Calculations on tetragonal Ca$_{2}$MnZnSb$_{2}$F$_{2}$ [P$\bar{4}$m2] (element: Mn) with r²SCAN+U+V (U and V by linear response) yield a largest moment of an atom by r2SCAN+U+V of 4.42 μB.

With r²SCAN+U+V (U and V by linear response), we obtain for rhombohedral Co$_{2}$F$_{3}$ [R$\bar{3}$c] (element: Co) a largest moment of an atom by r2SCAN+U+V of 2.31 μB.

Calculations on trigonal Rb$_{2}$MoF$_{6}$ [P$\bar{3}$m1] (element: Mo) with r²SCAN+U+V (U and V by linear response) yield a largest moment of an atom by r2SCAN+U+V of 1.09 μB.

With r²SCAN+U+V (U and V by linear response), we obtain for Na3Fe2O6 [C2] (element: Fe) a largest moment of an atom by r2SCAN+U+V of 3.43 μB.